Computed values

PBEsol+D3(BJ) predicts that CsKAgAs (No. 40) has a cell volume V (16 atoms) of 481.5 Å³.
GAM predicts that Al4NPAs2 (No. 25) has a unit cell volume of 152.5 Å³, a number of atoms in the cell of 8 and a volume per atom of 19.06 Å³.
PET-OMat-S (machine-learned potential) gives silver (Ag) (No. 12) a unit cell volume (2 atoms) of 35.73 Å³.
HSE06 predicts that Na2Zn2S3 (No. 14) has a unit-cell volume (Z = 2) of 303.5 Å³.
PBEsol predicts that Zn4TaNbO9 (P3c1) has a volume of the unit cell of 327.2 Å³ and a number of formula units Z of 2.
r2SCAN+rVV10 gives MnS2 (P-3m1) a unit cell volume (3 atoms) of 54.97 Å³.
r2SCAN predicts that RbNaZn2Bi2 (No. 164) has a cell volume V of 185.8 Å³, a number of formula units Z of 1 and a volume per atom of 30.96 Å³.
rev-vdW-DF2 gives Hf3Ta2S6Se4 (Cm) a unit cell volume (30 atoms) of 656.9 Å³.
r2SCAN predicts that Hf3Cu2Ag (No. 35) has a cell volume V of 422.3 Å³ and a number of formula units Z of 4.
PET-OMat-S (machine-learned potential) gives CoAg2PdIn2 (No. 156) a conventional cell volume (6 atoms) of 104.2 Å³.
r2SCAN gives RbCN (No. 59) a unit-cell volume (6 atoms) of 157.9 Å³.
r2SCAN+D4 gives MgZnSSe (Pmm2) a unit cell volume (4 atoms) of 89.86 Å³.
MACE-MPA-0+D3(BJ) (machine-learned potential) predicts that P3S3O2 (No. 139) has a cell volume of 471.9 Å³ and a number of atoms in the cell of 32.
MACE-MPA-0 (machine-learned potential) predicts that Ru6SiSb (P4/mmm) has a conventional cell volume of 116.3 Å³ and a number of atoms in the cell of 8.
PBEsol predicts that Al3PAs2 (No. 119) has a unit-cell volume of 264.5 Å³, a number of formula units Z of 2 and a volume per atom of 22.04 Å³.
PBEsol predicts that MoNb9 (P4/mmm) has a conventional cell volume of 171.8 Å³ and a number of atoms in the cell of 10.
SevenNet-0 (machine-learned potential) gives C40 tungsten disilicide a volume of the unit cell (9 atoms) of 123.0 Å³.
r2SCAN gives copper iron sulfide (CuFeS2) (No. 14) a unit-cell volume of 295.5 Å³ and a number of atoms in the cell of 16.
r2SCAN predicts that barium titanium selenide (BaTiSe3) (No. 62) has a cell volume V (Z = 4) of 520.8 Å³.
r2SCAN predicts that Li2IrGa (F-43m) has a unit cell volume of 209.4 Å³, a number of formula units Z of 4 and a volume per atom of 13.09 Å³.
r2SCAN+rVV10 gives NaSn6Ge24MoTe32 (P1) a volume of the unit cell (64 atoms) of 1800 Å³.
r2SCAN+rVV10 gives CaSbTe2 (No. 123) a volume of the unit cell of 126.6 Å³ and a number of atoms in the cell of 4.
PBE+D3(BJ) predicts that Al4TeSeS2 (P3m1) has a unit cell volume of 194.1 Å³ and a number of formula units Z of 1.
r2SCAN predicts that TiSiC2 (No. 156) has a volume of the conventional unit cell of 187.3 Å³ and a number of atoms in the cell of 16.
r2SCAN predicts that TlInPb2 (R-3m) has a unit cell volume (hexagonal axes) of 358.7 Å³ and a number of atoms in the cell of 12.
PBEsol gives Ni3Si2 (No. 187) a unit cell volume (5 atoms) of 58.51 Å³ and a volume per atom of 11.70 Å³.
r2SCAN gives Mg4RhZn (No. 97) a unit cell volume (12 atoms) of 221.6 Å³.
r2SCAN gives Co2Pd8Si (P4/mmm) a unit cell volume (11 atoms) of 160.5 Å³.
r2SCAN gives HfZrGe2O8 (No. 119) a volume of the conventional unit cell of 280.6 Å³ and a number of formula units Z of 2.
AM05 predicts that LiLaPtSn (No. 216) has a unit-cell volume of 325.2 Å³ and a number of atoms in the cell of 16.
SevenNet-0 (machine-learned potential) predicts that Na3LiTa4O12 (No. 155) has a unit cell volume (hexagonal axes, 60 atoms) of 716.2 Å³.
HSE06 gives InAuAs2 (No. 10) a cell volume (Z = 1) of 90.25 Å³.